Calculated properties

## perovskite NdRhO3, 300 K
r2SCAN results
phonon frequency below which 50% of the heat is carried: 71 1/cm
phonon frequency below which 90% of the heat is carried: 205 1/cm

## ordered Ga0.75Al0.25P0.75As0.25 (space group Pmm2), neutral As vacancy, 32-atom supercell
LDA results
remark: doubtful: the moment doesn't fit the electron count, so bands are partly filled on this k-mesh
total spin moment per cell: 0.628 μB
largest atomic spin magnetic moment: 0.052 μB

## rubidium yttrium indium chloride (RbYIn2Cl6) (space group R3)
r2SCAN+rVV10 results
effective mass of electrons: 1.10 m0

## barium copper ruthenium oxide (Ba3CuRu2O9) (space group P21/m)
r2SCAN results
largest magnetic moment from the spin density integrated over an atomic sphere: 1.37 μB
energy of the lowest competing magnetic order relative to the lowest altermagnetic order: -1.5 meV per magnetic atom

## CuMnCl5 (space group C2/c)
r2SCAN+U+rVV10 results
energy above the convex hull: 58 meV atom⁻¹
calculated density: 3.10 g/cm3

## RhTeAt (space group C2/m)
r2SCAN+rVV10 results
energy above the convex hull: 6 meV atom⁻¹
calculated density: 8.39 g/cm3
heat of formation with spin-orbit effects included: -0.268 eV atom⁻¹
density of states at the Fermi level with spin-orbit coupling: 0.15 per eV per atom

## InGa4As3Sb2 (space group R3m)
r2SCAN results
wavenumber of the lowest-lying optical phonon at the Brillouin zone centre (negative if imaginary): 36.43 1/cm

## Pb4P6N12S (space group I-43m)
r2SCAN results
conduction-band density-of-states effective mass: 0.80 m0
effective density of states in the conduction band at 300 K: 1.8e+19 cm⁻³
energy separation to the next conduction band: 0.00 eV
m_h: 3.8 m0
hole DOS effective mass: 8.6 m0
valence-band effective DOS at 300 K: 6.3e+20 cm⁻³

## cobalt platinum boride (Co7Pt2B) (space group Cmcm)
r2SCAN results
V/N: 11.4 Å^3/atom

## yttrium bismuth oxide (YBiO4) (space group P2/c), Y vacancy
r2SCAN with HSE06 band edges results
transition level ε(-1/-3) measured from the VBM: 1.98 eV
transition level ε(-1/-3) measured down from the CBM: 0.18 eV

## C4H6AgN3 (space group I-42d), (100) surface, ending in 2 H over NH2 (out of C2NH2), 2 C, 2 C (out of C2NH2) and 2 H
r2SCAN+rVV10 results
outward displacement of the outermost H atoms relative to the slab centre: -0.33 angstrom

## In8GaBi2 (space group C2/m)
r2SCAN results
reflectivity for light of wavelength 450 nm: 79 %
reflectivity for light of wavelength 550 nm: 80 %
reflectivity for light of wavelength 633 nm: 80 %
reflectivity for light of wavelength 650 nm: 80 %

## calcium nickel rhodium nitride (Ca2NiRhN2) (space group Pmmm)
r2SCAN results
shear modulus μ: 57.0 GPa
modulus of elasticity in tension: 147 GPa
Poisson ratio (ν): 0.29
calculated density: 4.83 g/cm3
modulus of hydrostatic compression: 105 GPa
elastic anisotropy (universal index): 1.9

## Rh2CuGa intermetallic (space group Fm-3m)
r2SCAN results
shear modulus μ: 83.9 GPa
modulus of elasticity in tension: 223 GPa
Poisson ratio (ν): 0.33
calculated density: 10.8 g/cm3
modulus of hydrostatic compression: 216 GPa
elastic anisotropy (universal index): 1.1

## Y2Ni15Cu2 intermetallic (space group R-3m)
r2SCAN results
magnetic moment at the Y site: -0.08 μB

## Ta14WSn (space group Cmmm)
r2SCAN results
ΔE_f: -0.01 eV atom⁻¹